{"compound": "Hf2ON2", "space_group": "P1", "method": "r2SCAN meta-GGA", "44 component of the elastic stiffness tensor in Voigt notation [GPa]": 109, "55 component of the elastic stiffness tensor in Voigt notation [GPa]": 104, "66 component of the elastic stiffness tensor in Voigt notation [GPa]": 104, "14 component of the elastic stiffness tensor in Voigt notation [GPa]": -1.3, "15 component of the elastic stiffness tensor in Voigt notation [GPa]": 0.3, "16 component of the elastic stiffness tensor in Voigt notation [GPa]": -1.3}
{"compound": "monoclinic Bi4CoS7", "space_group": "C2/m", "method": "r2SCAN meta-GGA", "46 component of the elastic stiffness tensor in Voigt notation [GPa]": -1.0}
{"compound": "triclinic Tl2Ni(H2P2O7)2·2H2O", "space_group": "P-1", "method": "r2SCAN+U+rVV10", "45 component of the elastic stiffness tensor in Voigt notation [GPa]": 1.4, "46 component of the elastic stiffness tensor in Voigt notation [GPa]": 1.7, "56 component of the elastic stiffness tensor in Voigt notation [GPa]": 2.2}
{"compound": "monoclinic Ba2O8Pb3", "space_group": "C2/m", "method": "r2SCAN meta-GGA", "46 component of the elastic stiffness tensor in Voigt notation [GPa]": -1.3}
{"compound": "monoclinic ordered IrSn0.75Si0.25", "space_group": "Pm", "method": "r2SCAN meta-GGA", "11 component of the elastic stiffness tensor in Voigt notation [GPa]": 325, "12 component of the elastic stiffness tensor in Voigt notation [GPa]": 137, "13 component of the elastic stiffness tensor in Voigt notation [GPa]": 122, "22 component of the elastic stiffness tensor in Voigt notation [GPa]": 208, "23 component of the elastic stiffness tensor in Voigt notation [GPa]": 123, "33 component of the elastic stiffness tensor in Voigt notation [GPa]": 189}
{"compound": "triclinic lanthanum aluminum oxide", "space_group": "P-1", "method": "r2SCAN meta-GGA", "11 component of the elastic stiffness tensor in Voigt notation [GPa]": 178, "12 component of the elastic stiffness tensor in Voigt notation [GPa]": 59.0, "13 component of the elastic stiffness tensor in Voigt notation [GPa]": 81.4, "22 component of the elastic stiffness tensor in Voigt notation [GPa]": 187, "23 component of the elastic stiffness tensor in Voigt notation [GPa]": 79.2, "33 component of the elastic stiffness tensor in Voigt notation [GPa]": 223}
{"compound": "orthorhombic As4BaPd2Sr", "space_group": "Amm2", "method": "r2SCAN meta-GGA", "11 component of the elastic stiffness tensor in Voigt notation [GPa]": 126, "12 component of the elastic stiffness tensor in Voigt notation [GPa]": 46.0, "13 component of the elastic stiffness tensor in Voigt notation [GPa]": 54.0, "22 component of the elastic stiffness tensor in Voigt notation [GPa]": 110, "23 component of the elastic stiffness tensor in Voigt notation [GPa]": 49.7, "33 component of the elastic stiffness tensor in Voigt notation [GPa]": 128}
{"compound": "Ca3YAl8", "space_group": "R3m", "method": "r2SCAN meta-GGA", "11 component of the elastic stiffness tensor in Voigt notation [GPa]": 134, "12 component of the elastic stiffness tensor in Voigt notation [GPa]": 32.4, "13 component of the elastic stiffness tensor in Voigt notation [GPa]": 33.3, "33 component of the elastic stiffness tensor in Voigt notation [GPa]": 133, "44 component of the elastic stiffness tensor in Voigt notation [GPa]": 51.7, "14 component of the elastic stiffness tensor in Voigt notation [GPa]": 2.0}
{"compound": "monoclinic NiPt5", "space_group": "C2/m", "method": "r2SCAN meta-GGA", "11 component of the elastic stiffness tensor in Voigt notation [GPa]": 351, "12 component of the elastic stiffness tensor in Voigt notation [GPa]": 201, "13 component of the elastic stiffness tensor in Voigt notation [GPa]": 187, "22 component of the elastic stiffness tensor in Voigt notation [GPa]": 352, "23 component of the elastic stiffness tensor in Voigt notation [GPa]": 186, "33 component of the elastic stiffness tensor in Voigt notation [GPa]": 383}
{"compound": "orthorhombic CaO3Pd", "space_group": "Cmcm", "method": "r2SCAN meta-GGA", "11 component of the elastic stiffness tensor in Voigt notation [GPa]": 339, "12 component of the elastic stiffness tensor in Voigt notation [GPa]": 99.1, "13 component of the elastic stiffness tensor in Voigt notation [GPa]": 64.4, "22 component of the elastic stiffness tensor in Voigt notation [GPa]": 217, "23 component of the elastic stiffness tensor in Voigt notation [GPa]": 126, "33 component of the elastic stiffness tensor in Voigt notation [GPa]": 329}
{"compound": "orthorhombic Au3CuY4", "space_group": "Pmm2", "method": "r2SCAN meta-GGA", "11 component of the elastic stiffness tensor in Voigt notation [GPa]": 104, "12 component of the elastic stiffness tensor in Voigt notation [GPa]": 63.5, "13 component of the elastic stiffness tensor in Voigt notation [GPa]": 67.1, "22 component of the elastic stiffness tensor in Voigt notation [GPa]": 122, "23 component of the elastic stiffness tensor in Voigt notation [GPa]": 77.8, "33 component of the elastic stiffness tensor in Voigt notation [GPa]": 125}
{"compound": "BaGa2Al4", "space_group": "Cmmm", "method": "r2SCAN meta-GGA", "11 component of the elastic stiffness tensor in Voigt notation [GPa]": 105, "12 component of the elastic stiffness tensor in Voigt notation [GPa]": 37.2, "13 component of the elastic stiffness tensor in Voigt notation [GPa]": 16.8, "22 component of the elastic stiffness tensor in Voigt notation [GPa]": 79.3, "23 component of the elastic stiffness tensor in Voigt notation [GPa]": 38.2, "33 component of the elastic stiffness tensor in Voigt notation [GPa]": 94.6}